[DFT-r2SCAN] Ti₂PbSnO₆ in I4mm (remark: doubtful: two programs disagree under PBEsol): directionally averaged linear coefficient of thermal expansion (CTE) at 300 K = 7.955 ppm/°C, Gruneisen gamma at 300 K = 0.469
[DFT-PBEsol] 3R-copper indium oxide (remark: doubtful): directionally averaged linear coefficient of thermal expansion (CTE) at 300 K = 3.375 ppm/°C, Gruneisen gamma at 300 K = 0.521
[DFT-PBEsol] tetragonal magnesium hydride, external pressure of 3 GPa (remark: doubtful: two programs disagree under PBEsol): directionally averaged linear coefficient of thermal expansion (CTE) at 300 K = 0.932 ppm/°C